## Zr4Al3 (space group P6/mmm, no. 191)
r²SCAN results
electron phonon coupling lambda: 0.30
three lowest branches share of lambda: 14 %
superconducting temperature: 0.00 K
superconducting temperature anisotropic: 0.00 K
Sommerfeld coefficient with phonon enhancement: 9.8 mJ/(K² mol of formula units)
states of both spins at Fermi level: 0.46 per eV per atom

## Ti3NiAl2N (space group Fd-3m, no. 227)
r²SCAN results
electron phonon coupling lambda: 0.18
three lowest branches share of lambda: 3 %
superconducting temperature: 0.00 K
superconducting temperature anisotropic: 0.00 K
Sommerfeld coefficient with phonon enhancement: 5.3 mJ/(K² mol of formula units)
states of both spins at Fermi level: 0.27 per eV per atom

## gamma-Ni2Zn11
r²SCAN results
electron phonon coupling lambda: 0.14
three lowest branches share of lambda: 20 %
superconducting temperature: 0.00 K
superconducting temperature anisotropic: 0.00 K
Sommerfeld coefficient with phonon enhancement: 3.2 mJ/(K² mol of formula units)
states of both spins at Fermi level: 0.09 per eV per atom

## Co5Pt4 (space group I4/mmm, no. 139)
PBEsol results
electron phonon coupling lambda (carriers by spin, minority): 0.83
transport electron phonon coupling (carriers by spin, minority): 0.86

## D022 TaNi3 (space group I4/mmm)
PBEsol + spin-orbit coupling results
electron phonon coupling lambda: 0.16
three lowest branches share of lambda: 37 %
superconducting temperature: 0.00 K
superconducting temperature anisotropic: 0.00 K
Sommerfeld coefficient with phonon enhancement: 4.2 mJ/(K² mol of formula units)
states of both spins at Fermi level: 0.38 per eV per atom

## TaW3 (space group Immm, no. 71)
r²SCAN results
electron phonon coupling lambda: 0.16
three lowest branches share of lambda: 29 %
superconducting temperature: 0.00 K
superconducting temperature anisotropic: 0.00 K
Sommerfeld coefficient with phonon enhancement: 3.6 mJ/(K² mol of formula units)
states of both spins at Fermi level: 0.33 per eV per atom